DFT results

With HSE06 with spin–orbit coupling, we obtain for holes in CdZnTeSe (R3m) a maximum power factor divided by relaxation time at room temperature with a Seebeck coefficient magnitude of at least 100 μV/K of 3.2 ×10¹⁰ W/(m K² s). With HSE06, we obtain for Mo on S's site in 2H-MoS2 (P63/mmc) (remark: The perfect crystal gains by a distortion that a defect or a carrier set off in another calculation, so it is probably unstable at 0 K, and these numbers are for the undistorted form) an emission FWHM at room temperature for electron capture in charge state +1 of 0.18 eV. Calculations on S migration by the vacancy mechanism in La3FeAlS7 (P63) (charge: -2, path: the easiest) with r²SCAN on a learned potential's paths yield a diffusion barrier of 1.08 eV. With r²SCAN+rVV10, we obtain for HgS (I4̄3m, #217) a shortest Hg–S bond length of 2.40 angstrom. Calculations on AsBa₂GaGe (Pmmn, #59) with r²SCAN+rVV10 yield a modulus of the gallium nuclear quadrupole coupling e²Qq/h of 47.6 MHz, a highest nuclear quadrupole resonance frequency of gallium of 23.9 MHz, a main component V_zz of the EFG tensor at Ge of 5.93 ×10²¹ V/m², a modulus of the germanium nuclear quadrupole coupling e²Qq/h of 28.1 MHz and a highest nuclear quadrupole resonance frequency of germanium of 4.58 MHz. Calculations on YPd3S4 (Pm-3n) with r2SCAN yield a plasma frequency of 2.5 eV, a ⟨v_F²⟩^(1/2) of 0.28 ×10⁶ m/s, a ħω_ln of 13 meV, a root-mean-square phonon energy ħω_2 weighted by electron–phonon coupling of 20 meV, a λ⟨(ħω)²⟩ of 240 meV² and a phonon energy at which the cumulative electron-phonon coupling λ(ω) reaches half its total of 11 meV. With r²SCAN+U, we obtain for FeMg₂O₆Pt (R3, #146) a stiffness matrix element C15 of 3.7 GPa. Calculations on K2CrSb2S6 (C2/m) with HSE06 yield a calculated band gap E_g of 0.00 eV. With r²SCAN+rVV10 and HSE06, we obtain for C₁₀H₈Cl₂MnN₂ (Pban, #50) a max. polar LO freq. of 3173 1/cm. With r2SCAN, we obtain for a neutral Si monovacancy (V_Si) in BaO₉Si₄ (P321, #150) (Wyckoff site 6g, x = 0.15, y = 0.66, z = 0.41, silicon-rich environment) a ΔM_tot of 0.0 Bohr magnetons. With HSE06 with spin–orbit coupling, we obtain for conduction-band electrons in As₂Ba₂O₂Zn₃ (I4/mmm, #139) a maximum power factor divided by relaxation time at room temperature with a Seebeck coefficient magnitude of at least 100 μV/K of 4.4 ×10¹⁰ W/(m K² s). Calculations on CuAu-I Ga₀.₅Al₀.₅As with r2SCAN yield a S11 + S12 at 0 K of 8.25 1/TPa, a s13(0 K) of -3.70 1/TPa and a s33(0 K) of 12.0 1/TPa. Calculations on Ba4Au3In (Pmm2) with r2SCAN yield a main component V_zz of the EFG tensor at In of 7.97 ×10²¹ V/m², an In-site field-gradient asymmetry parameter of 0.31, a modulus of the indium nuclear quadrupole coupling e²Qq/h of 149 MHz and a highest nuclear quadrupole resonance frequency of indium of 24.6 MHz. With r²SCAN+rVV10, we obtain for Ge2TaSe4 (P3m1) a ΔH_f of -0.52 eV per atom. Calculations on Cs2PaAt6 (Fm-3m) with r²SCAN+rVV10 yield a distance to the convex hull of 0.0 meV atom⁻¹, a crystallographic density D_x of 6.50 g cm⁻³ and a formation enthalpy with spin-orbit coupling of -1.146 eV per atom. Calculations on PrNiGe (Pnma) with r2SCAN yield a mean ε2 over 800–2500 nm (interband only, no Drude term) of 22.